{"compound": "MoRu3", "space_group": "P63/mmc", "method": "r2SCAN", "interband contribution to ε_2 at 0.5 eV": 123, "interband contribution to ε_2 at 0.75 eV": 51, "interband contribution to ε_2 at 1 eV": 55, "interband contribution to ε_2 at 1.25 eV": 48, "interband contribution to ε_2 at 1.5 eV": 39, "interband contribution to ε_2 at 2 eV": 43}